Calculated properties

Calculations on LaYSbP (space group R3m, no. 160) with HSE06 yield a volume of the unit cell (hexagonal axes) of 341.2 Å³ and a number of formula units Z of 3.